Calculated properties

crystal  space group  case  theory  remark  result  lab value
In2Ni3Pd2  C2/m  under +4.5% shear between [100] and [010]  HSE  -  theoretical Eg 0.00 eV  -
Lu0.208In1.792O3  Ia-3  randomly substituted solid solution  HSE  -  theoretical Eg 2.96 eV  -
CrV3Se8  R-3m  -  vdW-DF-C09  -  DOS near EF (about ±0.4 eV) 0.697 states/eV per atom; spin polarization near the Fermi level 48.74 %; largest atomic spin magnetic moment 2.637 Bohr magnetons  -
TiCs2TeS2  Cmcm  -  r2SCAN+rVV10  -  electron DOS mass mde 3.7 m_e; effective density of states at the conduction band edge at 300 K 1.8e+20 cm⁻³; energy separation to the next conduction band 0.42 eV; hole mass 0.89 m_e; valence-band density-of-states effective mass 1.3 m_e; effective density of states in the valence band at 300 K 3.7e+19 cm⁻³  -
AgAlTe2(110) with an Ag3Sn(001) overlayer  -  -  r2SCAN+rVV10  -  shortest interfacial contact distance 2.64 angstrom; interfacial dipole shift -0.225 eV  -
Hg5SSe3Te  Imm2  -  PET-OMat-S (machine-learned potential)  -  softest optical mode frequency at q = 0 (negative if unstable) 16.26 cm^-1  -
NbPaBaO6  P-31c  -  r²SCAN  -  atomic volume 17.1 Å³/atom  -
TlKRb2I4  P2/m  uniaxially strained by +2.4% along [100]  PET-MAD-S 1.6 (machine-learned potential)  -  E_strain 0.932 meV atom⁻¹; stress along the uniaxial loading direction (positive for tension) 0.270 GPa  -
Co8NiS8 pentlandite  -  -  r²SCAN  With all its spins parallel, the crystal lies 1.8 meV per spin above this order in r2SCAN, which is far less than in the model. So its spins don't follow the model, and none of these values can be relied on  paramagnetic Curie–Weiss temperature -286 K  -
Zr4CuGe  I422  -  r²SCAN  -  minimum Cu–Ge interatomic distance 2.72 angstrom; minimum Zr–Cu interatomic distance 2.83 angstrom  -
CsCl-type TlBr  Pm-3m  -  r2SCANh  -  highest Γ phonon frequency (with NAC) 110 cm^-1; zone-center LO phonon frequency 110 cm^-1  zone-centre LO phonon = 101 cm⁻¹ (infrared reflectivity oscillator fit)
InScY2N4  P4/mmm  (001) biaxial strain, ε = -1%  r²SCAN  -  E_strain 3.421 meV atom⁻¹; average in-plane stress (tensile positive) -3.929 GPa  -